{"compound": "Li2BeH4 (lithium tetrahydroberyllate)", "space_group": "I-42m, No. 121", "method": "r2SCAN meta-GGA", "effective mass of electrons [m_0]": 0.52}
{"compound": "YAm3Ti4O12", "space_group": "P1, No. 1", "method": "r2SCAN+U", "Y 4d contribution to N(EF) in states per eV per Y atom": 0.003, "Am 6d contribution to N(EF) in states per eV per Am atom": 0.006, "Am 5f contribution to N(EF) in states per eV per Am atom": 0.34, "Ti 3d contribution to N(EF) in states per eV per Ti atom": 0.046, "O 2p contribution to N(EF) in states per eV per O atom": 0.005}
{"compound": "gold(111) on a corundum-structured alumina(01−12) substrate", "experiment": "Au on Al2O3: work of adhesion 0.53 J/m² (polycrystal, sintered at 1000 C in air)", "method": "r2SCAN+rVV10", "remark": "this method failed a lab check: a work of adhesion's change between two substrates", "interface separation energy [J m⁻²]": 0.88, "adhesion energy Wad (capped at twice the metal's surface energy) [J m⁻²]": 0.88, "wetting angle [degrees]": 106}
{"compound": "Sr2Au4ZnAl3", "space_group": "P-4m2, No. 115", "method": "r2SCAN meta-GGA", "computed VBM–CBM gap [eV]": 0.00}
{"compound": "Rb3CaCd2F9", "space_group": "P-3m1, No. 164", "method": "r2SCAN meta-GGA", "average Bader charge of Rb [e]": 0.91, "average Bader charge of Ca [e]": 1.66, "average Bader charge of Cd [e]": 1.49, "average Bader charge of F [e]": -0.82}
{"compound": "Sr2MgSn6", "space_group": "P-3m1, No. 164", "method": "r2SCAN meta-GGA", "dNN(Mg–Sn) [Å]": 3.02, "dNN(Sr–Sn) [Å]": 3.57}
{"compound": "aluminum antimonide (001)/iridium interface", "method": "r2SCAN with HSE06 band edges", "remark": "this method failed a lab check: a barrier's change between two contacts on one III–V crystal; this method failed a lab check: a barrier's change between two nitrides or other such compounds on Si or Ge", "electron barrier height [eV]": 1.22, "hole barrier height [eV]": 0.35}
{"compound": "TlCuScF6", "space_group": "C2, No. 5", "method": "r2SCAN meta-GGA", "magnetic moment per atom [μ_B/atom]": 0.11}
{"compound": "Ca2ZnMnO5", "space_group": "Cmc2_1, No. 36", "method": "r2SCAN+U", "absolute difference between majority- and minority-spin VBM energies [eV]": 0.13, "spin splitting between the conduction band edges [eV]": 1.29}
{"compound": "Ag8Ga2Sn", "space_group": "Imm2", "method": "r2SCAN meta-GGA", "computed VBM–CBM gap [eV]": 0.00}
{"compound": "LiMoN2", "space_group": "P63/mmc", "method": "G0W0@r2SCAN", "G0W0 quasiparticle lifetime of electrons 2 eV above the Fermi level [fs]": 2.6, "G0W0 electron inelastic mean free path at 2 eV [nm]": 1.2, "G0W0 electron inelastic mean free path at 5 eV [nm]": 0.6, "quasihole lifetime at 2 eV from one-shot GW [fs]": 2.9, "inelastic mean free path (IMFP) of 2 eV holes from G₀W₀ [nm]": 1.0}
{"compound": "LaYSb", "space_group": "P4/nmm, No. 129", "method": "r2SCAN+rVV10", "rigidity modulus [GPa]": 31.2, "Young's modulus of elasticity [GPa]": 80.0, "Poisson's ratio σ": 0.28, "mass per unit volume [g/cc]": 6.23, "bulk modulus −V(∂P/∂V) [GPa]": 60.7, "A^U": 0.22}
{"compound": "TaRh4Pt7", "space_group": "P-1", "method": "r2SCAN meta-GGA", "electric field gradient Vzz at Ta [×10²¹ V/m²]": 5.28, "Ta-site field-gradient asymmetry parameter": 0.06, "unsigned quadrupole coupling constant (QCC) of Ta [MHz]": 405, "highest-frequency Ta NQR line [MHz]": 86.7}
{"compound": "Ag6Al5", "space_group": "Cm", "method": "r2SCAN meta-GGA", "Im ε_inter at ħω = 3 eV": 9.5, "Im ε_inter at ħω = 5 eV": 3.2}
{"compound": "chalcopyrite MgSnAs2", "method": "r2SCAN+rVV10", "κL along the highest-κ direction at 300 K (r2SCAN, BTE) [W/(m K)]": 13.42}
{"compound": "YF3 (yttrium trifluoride)", "space_group": "P6_3/m, No. 176", "system": "temperature: 600 K", "method": "r2SCAN meta-GGA", "median mean free path of heat-carrying phonons [nm]": 9.3, "median speed of heat-carrying phonons [km/s]": 3.0, "median τ of heat-carrying phonons [ps]": 2.9}
{"compound": "In5As3Se3", "space_group": "Pmm2, No. 25", "method": "HSE06 with spin–orbit coupling", "S_undoped(600 K) [μV/K]": -585, "S_undoped(900 K) [μV/K]": -393}
{"compound": "C2/m NbTe2(20-1) on F-43m CdS(110)", "method": "r2SCAN+rVV10", "smallest cross-interface atomic separation [Å]": 3.39, "interface dipole potential step ΔV [eV]": -0.324}
{"compound": "Ca2Ir4GeAs3", "space_group": "P-4m2, No. 115", "method": "r2SCAN meta-GGA", "Im ε_inter at ħω = 0.5 eV": 48, "Im ε_inter at ħω = 0.75 eV": 38, "Im ε_inter at ħω = 1 eV": 42, "Im ε_inter at ħω = 1.25 eV": 31, "Im ε_inter at ħω = 1.5 eV": 23, "Im ε_inter at ħω = 2 eV": 15}
{"compound": "La9AlSn2", "space_group": "P4/mmm", "method": "r2SCAN meta-GGA", "La 5d contribution to N(EF) in states per eV per La atom": 1.30, "La 4f contribution to N(EF) in states per eV per La atom": 0.14, "Al 3p contribution to N(EF) in states per eV per Al atom": 0.40, "Sn 5s contribution to N(EF) in states per eV per Sn atom": 0.012, "Sn 5p contribution to N(EF) in states per eV per Sn atom": 0.27}
{"compound": "Ti8Ga4C3N", "space_group": "P-3m1", "method": "r2SCAN meta-GGA", "average Bader volume of Ti [Å³]": 9.7, "average Bader volume of Ga [Å³]": 21.8, "average Bader volume of C [Å³]": 12.9, "average Bader volume of N [Å³]": 11.7}
{"compound": "Cd2BeO3", "space_group": "Cmc2_1, No. 36", "system": "F dopant on an O site, 8b site (0.14, 0.19, 0.55)", "method": "HSE06 hybrid DFT", "remark": "further charges may be stable", "(+1/0) defect level above the top of the valence band [eV]": 2.12, "(+1/0) defect level below the bottom of the conduction band [eV]": 0.03}
{"compound": "NiGeTe", "space_group": "Pmn2_1, No. 31", "method": "r2SCAN meta-GGA", "unsigned quadrupole coupling constant (QCC) of Ge [MHz]": 49.4, "highest-frequency Ge NQR line [MHz]": 7.99, "electric field gradient Vzz at Te [×10²¹ V/m²]": 7.31, "Te-site field-gradient asymmetry parameter": 0.75}
{"compound": "Zr6CO", "space_group": "R32", "method": "r2SCAN meta-GGA", "electronic DOS at the Fermi energy [per eV per atom]": 0.87}
{"compound": "YB3O6 (yttrium metaborate)", "space_group": "Ibam, No. 72", "method": "r2SCAN meta-GGA", "frequency of the strongest IR mode [1/cm]": 1380, "maximum IR mode intensity [km/mol]": 2265, "total infrared intensity [km/mol]": 10053, "highest infrared-active longitudinal optical mode frequency [1/cm]": 1544}
{"compound": "LiTlThS3", "space_group": "Cmcm, No. 63", "method": "r2SCAN+rVV10", "electric field gradient Vzz at Li [×10²¹ V/m²]": -0.081, "Li-site field-gradient asymmetry parameter": 0.53, "unsigned quadrupole coupling constant (QCC) of Li [MHz]": 0.079, "highest-frequency Li NQR line [MHz]": 0.041, "electric field gradient Vzz at Tl [×10²¹ V/m²]": 3.85, "Tl-site field-gradient asymmetry parameter": 0.35}
{"compound": "ZnSnGe2O6", "space_group": "C2/c, No. 15", "system": "temperature: 300 K", "method": "r2SCAN meta-GGA", "κ-weighted median phonon group velocity for transport along the least conductive direction [km/s]": 1.2, "κ-weighted median phonon lifetime for transport along the least conductive direction [ps]": 1.5}
{"compound": "Ba3W2O9", "space_group": "R-3c, No. 167", "method": "HSE06 hybrid DFT", "computed min. direct gap [eV]": 5.08, "computed energy gap including spin-orbit interaction [eV]": 4.98}
{"compound": "CaNb2O6 (calcium metaniobate)", "space_group": "P-31m, No. 162", "method": "r2SCAN meta-GGA", "average Bader charge of Ca [e]": 1.68, "average Bader charge of Nb [e]": 2.87, "average Bader charge of O [e]": -1.24}
{"compound": "Sr2RhF7", "space_group": "P2_1/c, No. 14", "system": "temperature: 300 K", "method": "r2SCAN meta-GGA", "intragranular κ_lat along the a axis (grain size 100 nm) [W/(m K)]": 1.1, "intragrain lattice thermal conductivity along b for a grain size of 100 nm [W/(m K)]": 1.1, "c-axis lattice thermal conductivity of a single 100 nm grain [W/(m K)]": 1.1}
{"compound": "Ca2AlNbO6", "space_group": "Fm-3m", "system": "(100) surface", "method": "r2SCAN+rVV10", "remark": "from the mean of two faces 0.7 eV apart; about 1.6 eV more on a face of like energy; the crystal distorts in a learned potential", "surface ionisation potential from a semi-local functional [eV]": 5.50, "E_vac − E_CBM (semilocal DFT) [eV]": 2.00}
{"compound": "MgCrV(PO4)2(OH)2", "space_group": "P-1, No. 2", "method": "r2SCAN+U", "Cr 3d PDOS per atom integrated over occupied states": 4.1, "normalized first moment of the occupied Cr 3d projected density of states about the VBM [eV]": -3.19, "V 3d PDOS per atom integrated over occupied states": 3.0, "normalized first moment of the occupied V 3d projected density of states about the VBM [eV]": -2.09, "H 1s PDOS per atom integrated over occupied states": 0.3, "normalized first moment of the occupied H 1s projected density of states about the VBM [eV]": -7.24}